Simulation summary

KNiCl3 (P63cm) | HSE06 | electronic dielectric constant: 2.88 | refraction index: 1.70 | birefringence: 0.101 | sub-gap reflectivity R: 0.067 | high-frequency polarizability α$_∞$: 11.1 Å³ per formula unit
InSbS2 (R-3m), (0001) surface, ending in S over In | r2SCAN+rVV10 | E$_{vac}$ − E$_F$: 6.88 eV
potassium silver fluoride K$_2$AgF$_5$ (P4/mmm) | PBEsol | E$_f$: -1.93 eV atom⁻¹
ScAl$_3$N$_4$(010) [wurtzite (11-20)]/NiSi$_3$P$_4$(101) stack | r2SCAN+rVV10 | work of separation: 1.54 J/m² | shortest nearest-neighbour distance across the interface: 1.77 angstrom | dipole-induced potential shift at the interface: -2.12 eV
barium zinc vanadium oxide Ba$_2$ZnV$_2$O$_8$ (P2$_1$/c), at the r2SCAN geometry | r2SCAN with independent particles and HSE06's gap, where absorption reaches 1 per μm | calculated optical energy gap: 5.19 eV
lithium molybdenum chloride Li$_2$MoCl$_6$ (R$\bar{3}$) | r2SCAN+U+rVV10 | μ_0M_s: 0.12 T
ErP$_2$Se$_6$Tl (P2$_1$) | r2SCAN+rVV10 | compression modulus: 30 GPa
a-Ge$_{19}$Te$_{42}$S$_{39}$ | r2SCAN+rVV10 (remark: a learned potential made the glass; the alloy has partly unmixed) | volumetric mass density: 4.20 g/cm3
LaH(CN$_2$) (P2$_1$/m) | r2SCAN shifted to the HSE06 gap | photon energy hν at the 1 per micron onset of direct absorption: 4.35 eV | calculated offset of the absorption onset above the band gap: 0.22 eV | photon energy hν at the 10 per micron onset of direct absorption: 4.56 eV | absorption coefficient at 589 nm from direct transitions: 0.00 per μm | photovoltaic efficiency limit of a 0.5 μm film from direct optical transitions: 0.0 %
sodium calcium gallium phosphide Na$_3$Ca$_3$GaP$_4$ (P6$_3$mc) | r²SCAN | maximum Pockels coefficient r$_{max}$: 2.58 pm/V | maximum n³r: 45.2 pm/V | max. EO figure of merit n³r/ε$_r$ (ε$_r$ parallel to the field): 2.84 pm/V
MgZrSn intermetallic (P4/nmm) | r²SCAN | magnitude of e²qQ/h at the Zr site: 4.28 MHz | highest pure quadrupole resonance frequency of zirconium: 1.28 MHz | principal component of the electric field gradient at the tin site: 8.95 ×10²¹ V/m² | EFG asymmetry parameter η at the Sn site: 0.00
MgO$_3$Si (C2/m) | PBEsol | static ε$_r$: 7.5 [expt.: MgO3Si (phase not stated): static permittivity = 6 (ceramic, at 1 MHz)]
Zr2Pd2Bi (P4/mbm) | r²SCAN | density of states at the Fermi level: 0.45 per eV per atom
AcLuO$_2$Se (C2/m) | r²SCAN | crystal density: 8.713 g/cm3 | mean NN distance: 2.442 angstrom | unit cell dimension a: 15.72 angstrom | unit-cell parameter b: 3.977 angstrom | lattice constant c: 6.942 angstrom | interaxial angle β in the conventional cell: 115.7 °
Sr4CuFe3O12 (Im-3m) | r2SCAN+U | principal component of the electric field gradient at the strontium site: -0.39 ×10²¹ V/m² | EFG asymmetry parameter η at the Sr site: 0.00 | magnitude of e²qQ/h at the Sr site: 2.90 MHz | highest pure quadrupole resonance frequency of strontium: 0.483 MHz | principal component of the electric field gradient at the copper site: 0.00 ×10²¹ V/m² | principal component of the electric field gradient at the iron site: -4.78 ×10²¹ V/m²
KSH (P21/m) | r²SCAN | average partial charge on potassium by Bader partitioning: 0.83 e | average partial charge on hydrogen by Bader partitioning: -0.12 e | average partial charge on sulfur by Bader partitioning: -0.71 e
hafnium germanide HfGe$_2$ (Cmcm) | r²SCAN | critical temperature T$_c$ (Coulomb pseudopotential μ* = 0.10): 0.22 K | critical temperature T$_c$ (Coulomb pseudopotential μ* = 0.16): 0.00 K
Sc2Po3 (C2/m) | r2SCAN+rVV10 | cell volume per atom: 31.9 Å³/atom
TaCr2BC (Pmc21) | MACE-MPA-0 (machine-learned potential) | cell volume per atom: 10.0 Å³/atom
Ba$_3$S$_2$Se (Immm), n-type conduction | r2SCAN with spin–orbit coupling | thermopower at 900 K for a doping level of 1e+18 cm⁻³: -643 μV K⁻¹ | thermopower at 900 K for a doping level of 1e+19 cm⁻³: -445 μV K⁻¹ | thermopower at 900 K for a doping level of 1e+20 cm⁻³: -252 μV K⁻¹ | thermopower at 900 K for a doping level of 1e+21 cm⁻³: -92 μV K⁻¹
MnIr$_6$In$_5$ intermetallic (Cmmm) | r²SCAN | partial DOS of Mn 3d states at E$_F$ per eV and Mn atom: 0.13 | partial DOS of Ir 5d states at E$_F$ per eV and Ir atom: 0.26 | partial DOS of In 5s states at E$_F$ per eV and In atom: 0.005 | partial DOS of In 5p states at E$_F$ per eV and In atom: 0.071
ZrPtGe(100)/LiF(100) stack | r2SCAN+rVV10 | shortest nearest-neighbour distance across the interface: 2.23 angstrom | dipole-induced potential shift at the interface: 1.35 eV
TiTaC2 (P4/mmm) | PBEsol with spin–orbit coupling | Δ$_{SC}$: 0.30 meV | spread in the pairing gap Δ: 52 % | London length λ$_L$: 39 nm | coherence length: 340 nm | Sommerfeld constant γ including the electron-phonon factor (1 + λ): 4.1 mJ/(K² mol of formula units) | N_↑(E$_F$) + N_↓(E$_F$): 0.29 per eV per atom
AsCu$_3$O$_6$ (Cmc2$_1$) | r2SCAN and HSE06 | second-order elastic constant C$_{44}$: 21.8 GPa | second-order elastic constant C$_{55}$: 41.2 GPa | second-order elastic constant C$_{66}$: 26.4 GPa
corundum-type Mg$_4$O$_9$Ta$_2$ (P$\bar{3}$c1) | r²SCAN | thermal expansion coefficient along the a axis at 300 K: 7.9 ppm/K | linear thermal expansion coefficient α$_b$ at 300 K: 7.9 ppm/K | linear thermal expansion coefficient along the c axis at 300 K: 9.0 ppm/K
EuK$_2$P$_2$S$_7$ (C2) | r2SCAN+rVV10 | n(S 3p) per atom summed over filled states: 4.6 | centre of gravity of the occupied S 3p states with respect to the Fermi energy: -2.17 eV
CsHTe (P2$_1$/m) | r2SCAN+D3(BJ)-ATM | min. optical phonon freq. at Γ (imag. as negative): 17.16 cm⁻¹ | ε$_∞$ (isotropic average): 3.183 | polarization-averaged long-wavelength refractive index: 1.784
LaPt intermetallic (Cmcm) | PBEsol | E$_f$: -1.11 eV atom⁻¹ [expt.: formation enthalpy = -199 kJ/mol (298 K, high temperature calorimetry)]
YIrPtGe2 (P4/nmm) | r²SCAN | partial DOS of Y 4d states at E$_F$ per eV and Y atom: 0.58 | partial DOS of Ir 5d states at E$_F$ per eV and Ir atom: 0.28 | partial DOS of Pt 5d states at E$_F$ per eV and Pt atom: 0.21 | partial DOS of Ge 4s states at E$_F$ per eV and Ge atom: 0.065 | partial DOS of Ge 4p states at E$_F$ per eV and Ge atom: 0.24
hafnium tantalum carbide HfTa$_5$C$_4$ (C2/m) | r²SCAN | principal component of the electric field gradient at the hafnium site: -1.68 ×10²¹ V/m² | EFG asymmetry parameter η at the Hf site: 0.77 | magnitude of e²qQ/h at the Hf site: 137 MHz | highest pure quadrupole resonance frequency of hafnium: 27.5 MHz
Cd$_3$MgS$_2$Te$_2$ (Pmm2), +1.6% isotropic strain within the (100) plane | r²SCAN | d$_{max}$ from Mg to its first coordination shell: 2.775 angstrom | ε$_{zz}$ (z normal to the (100) plane): -1.480 %
SrCaP2 (P-62m), S on P's site, site 4h at 1/3 2/3 0.31 | DD-RSH-CAM | (+/0) charge transition level above the VBM: 0.39 eV | (+/0) charge transition level below the CBM: 0.95 eV | (0/-) charge transition level above the VBM: 0.49 eV | (0/-) charge transition level below the CBM: 0.85 eV